Computed values

Formula & Symmetry & Case & Theory & Remark & Result \\
\hline
CuCr₄SnSe₈ & F4̄3m & - & r²SCAN+SOC & - & m_orb(Cu) for M ∥ a 0.007 μB; m_orb(Cr) for M ∥ a -0.005 μB \\
LaMo₆Se₄S₄ & P1 & - & r2SCAN & - & V/N 20.1 Å³ per atom \\
MgNi₃B₂ & P6₄22 & electron transport & r²SCAN+SOC & The undoped crystal's own electrons and holes change the coefficient by 10 μV/K or more up to 10²¹ per cm³ at 300 K, up to 10²¹ at 600 K and up to 10²¹ at 900 K, and the second set's often at heavier doping and lower temperature too. Those values, of which some even have their sign reversed, hang on the overlap, and on giving electrons and holes the same relaxation time. r2SCAN can close a real gap & Seebeck coefficient at room temperature and a carrier concentration of 1e+18 cm⁻³ 28 uV/K; Seebeck coefficient at room temperature and a carrier concentration of 1e+19 cm⁻³ 28 uV/K; Seebeck coefficient at room temperature and a carrier concentration of 1e+20 cm⁻³ 26 uV/K; Seebeck coefficient at room temperature and a carrier concentration of 1e+21 cm⁻³ -1 uV/K \\
GaSi3C3N & Pm & electrons & r²SCAN+SOC & - & peak thermoelectric power factor per relaxation time at room temperature for a thermopower magnitude of 100 μV/K or more 5.3 ×10¹⁰ W/(m K² s); peak thermoelectric power factor per relaxation time at 600 K for a thermopower magnitude of 100 μV/K or more 14 ×10¹⁰ W/(m K² s) \\
K₄BeBi₂ & R3̄m & - & r²SCAN+rVV10 shifted to the HSE06 gap & - & zero-frequency electronic refractive index 2.41; optical permittivity ε_opt 5.82; 589 nm refractive index 3.08; birefringence in the long-wavelength limit 0.483; Δn(589 nm) 1.159; direct optical absorption onset E_onset at 1 μm⁻¹ 1.82 eV \\
La2Ir3AlSi4 & P-4m2 & at 1.5 GPa & BEEF-vdW & - & V/N 18.0 Å³ per atom \\
Hf2Ni3P3 & Pnma & - & r2SCAN & - & hafnium 5d density of states at the Fermi energy per eV per hafnium atom 0.44; nickel 3d density of states at the Fermi energy per eV per nickel atom 0.56; phosphorus 3p density of states at the Fermi energy per eV per phosphorus atom 0.23 \\
BaNiF₄ & Cmc2₁ & - & r²SCAN+U & - & 1D u_rms(Ba) at 298 K 0.112 Å; 1D u_rms(Ni) at 298 K 0.083 Å; 1D u_rms(F) at 298 K 0.120 Å \\
Ti₃AsN₂ & P6₃/mmc & - & r2SCAN & - & interband imaginary permittivity ε″ at 3 eV 6.6; interband imaginary permittivity ε″ at 5 eV 7.2 \\
InZrTaO₆ & P3̄1c & - & r2SCAN & - & main component V_zz of the EFG tensor at O 4.88 ×10²¹ V/m²; EFG asymmetry parameter η at the O site 0.34; O quadrupolar coupling magnitude 3.02 MHz; maximum oxygen nuclear quadrupole resonance (NQR) frequency 0.887 MHz \\
Ni₅₅Al₁₄B₁₁N₂₀ glass (at.%) & - & - & r2SCAN & a learned potential made the glass; this method failed its lab check & total thermal conductivity λ at T = 100 K 1.56 W m⁻¹ K⁻¹; total thermal conductivity λ at T = 150 K 2.22 W m⁻¹ K⁻¹; total thermal conductivity λ at T = 200 K 2.84 W m⁻¹ K⁻¹; total thermal conductivity λ at T = 250 K 3.44 W m⁻¹ K⁻¹; total thermal conductivity λ at T = 400 K 5.20 W m⁻¹ K⁻¹; total thermal conductivity λ at T = 500 K 6.36 W m⁻¹ K⁻¹ \\
Sc₂IrIn & P4/mmm & - & r2SCAN & - & density of states at the Fermi energy including spin-orbit interaction 0.51 per eV per atom \\
La₂Rh₃CuAs₄ & P4̄m2 & - & r2SCAN & - & average partial charge on lanthanum by Bader partitioning 1.60 e; average partial charge on rhodium by Bader partitioning -0.54 e; average partial charge on copper by Bader partitioning 0.10 e; average partial charge on arsenic by Bader partitioning -0.42 e \\
Al₅N₂P₂Sb & R3m & +2.25% strain along the [112̄0] axis, no transverse cell relaxation & r2SCAN & doubtful & average DOS within approximately ±0.2 eV of the Fermi level 0.163 states/eV per atom \\
In0.6875Ga0.3125As0.625Sb0.375/GaSb on InAs(001) & - & - & HSE06+SOC & - & band offset CBM(GaSb) − CBM(In₀.₆₈₇₅Ga₀.₃₁₂₅As₀.₆₂₅Sb₀.₃₇₅) 0.708 eV; band offset VBM(In₀.₆₈₇₅Ga₀.₃₁₂₅As₀.₆₂₅Sb₀.₃₇₅) − VBM(GaSb) -0.258 eV; calculated band gap of In₀.₆₈₇₅Ga₀.₃₁₂₅As₀.₆₂₅Sb₀.₃₇₅ 0.161 eV; calculated band gap of GaSb 0.610 eV \\
Pd₅InP & P4/mmm & p-type conduction & r²SCAN+SOC & The undoped crystal's own electrons and holes change the coefficient by 10 μV/K or more up to 10²¹ per cm³ at 300 K, up to 10²¹ at 600 K and up to 10²¹ at 900 K, and the second set's often at heavier doping and lower temperature too. Those values, of which some even have their sign reversed, hang on the overlap, and on giving electrons and holes the same relaxation time. r2SCAN can close a real gap & Seebeck coefficient at 900 K and a carrier concentration of 1e+18 cm⁻³ -4 uV/K; Seebeck coefficient at 900 K and a carrier concentration of 1e+19 cm⁻³ -4 uV/K; Seebeck coefficient at 900 K and a carrier concentration of 1e+20 cm⁻³ -4 uV/K; Seebeck coefficient at 900 K and a carrier concentration of 1e+21 cm⁻³ 1 uV/K \\
Ra₂AsPH₂ & Pm & - & r2SCAN & - & energy of mixing ΔE_mix (reference states: RaAsH and RaPH, both in space group R3m) 2.360 meV per atom \\
Y₅Mo₂O₁₂ & Pmn2₁ & - & r²SCAN+U and HSE06 & - & static dielectric constant κ 15.6 \\
ordered Zr₂As₀.₅P₀.₅ & Imma & - & LDA & doubtful: it includes the strain energy of another functional's geometry & energy of mixing ΔE_mix (reference states: Zr₂As and Zr₂P, both in space group P4/nmm) 6.975 meV per atom \\
Mg2B25 & P-4n2 & (110) surface, ending in MgB2 over 2 B & r2SCAN & - & vacuum work function 3.94 eV \\
ZrSeS/PtTeS van der Waals heterostructure & - & - & r²SCAN+rVV10 with HSE06 band edges & this method failed a lab check: barrier for holes & band offset VBM(PtTeS) − VBM(ZrSeS) -0.225 eV \\
Mn₄Ir₇Ge₆ & Im3̄m & - & r2SCAN & - & manganese 3d density of states at the Fermi energy per eV per manganese atom 0.15; iridium 5d density of states at the Fermi energy per eV per iridium atom 0.37; germanium 4s density of states at the Fermi energy per eV per germanium atom 0.025; germanium 4p density of states at the Fermi energy per eV per germanium atom 0.22 \\
W2Ni3Si & Amm2 & - & r2SCAN & - & main component V_zz of the EFG tensor at Si 2.06 ×10²¹ V/m²; EFG asymmetry parameter η at the Si site 0.17 \\
La₃Ag₂Ga₇ & R3̄m & - & r2SCAN & - & D(E_F) 0.35 per eV per atom \\